Calculated properties

* CaMg12O36Zn23 (Cm, #8): r2SCANh volume of the conventional unit cell 1706 Å³, number of atoms in the cell 144
* WTe2 (Pmn21): PBE+D3(BJ) volume of the conventional unit cell 294.1 Å³, number of atoms in the cell 12
* Br5In4K (I4/m, #87): r2SCAN+rVV10 volume of the conventional unit cell (20 atoms) 702.8 Å³, volume per atom 35.14 Å³
* 27R-SiC (R3m): GFN1-xTB (tight binding) volume of the conventional unit cell (hexagonal axes) 609.8 Å³, number of formula units Z 27
* Co4RhTa (F-43m, #216): DFT-r2SCAN (remark: doubtful) volume of the conventional unit cell (Z = 4) 295.4 Å³, volume per atom 12.31 Å³
* Ge2Nb3Sn2Ti (P3m1, #156): DFT-HSE06 volume of the conventional unit cell 154.8 Å³, number of formula units Z 1
* CaNaSb (P-62m, #189): DFT-r2SCAN volume of the conventional unit cell (9 atoms) 259.8 Å³
* K2NbRuO6 (Fm-3m): TM volume of the conventional unit cell (40 atoms) 490.3 Å³, volume per atom 12.26 Å³
* TeZn (R3m, #160): DFT-r2SCAN volume of the conventional unit cell (hexagonal axes, Z = 9) 514.4 Å³, volume per atom 28.58 Å³
* AlB7N4P4 (Cm, #8): r2SCAN+D3(BJ) volume of the conventional unit cell (Z = 2) 348.5 Å³
* w-BN: DFT-PBE volume of the conventional unit cell (Z = 2) 23.84 Å³, volume per atom 5.959 Å³
* NbRu (Cmmm, #65): DFT-PBEsol volume of the conventional unit cell 123.7 Å³, number of formula units Z 4, volume per atom 15.47 Å³
* Mg4Co (I4/m): BEEF-vdW volume of the conventional unit cell 187.9 Å³, number of atoms in the cell 10
* Al2As3In2Sb (P-4m2, #115): DFT-HSE06 volume of the conventional unit cell 215.9 Å³, number of formula units Z 1
* SSeZr (P2/m, #10): optB88-vdW volume of the conventional unit cell 145.0 Å³, number of atoms in the cell 6
* YTiAl2O6 (I-42m): MACE-MPA-0+D3(BJ) (machine-learned potential) volume of the conventional unit cell 191.9 Å³, number of formula units Z 2